| formula | symmetry | system | functional | result |
|---|---|---|---|---|
| CrP2Se6 | R3 | - | r²SCAN+rVV10 | computed band gap 0.00 eV |
| tetragonal RuKP | P4/nmm | ruthenium-99 Mössbauer spectra | r²SCAN+rVV10 | isomer shift against Ru metal (Ru) -0.37 mm/s; quadrupole coupling (Ru) 0.54 mm/s; field gradient Vzz (Ru) 6.93 ×10²¹ V/m²; field gradient's asymmetry (Ru) 0.00 |
| tetragonal Si3MoRu2 | P4/mmm | - | GGA-PBEsol | computed band gap 0.00 eV |
| triclinic C12H18O2 | P-1 | - | r²SCAN + spin-orbit coupling | valence spin splitting 0.00 meV; valence spin splitting coefficient α 0.00 eV Å; conduction spin splitting 0.00 meV; conduction spin splitting coefficient α 0.00 eV Å |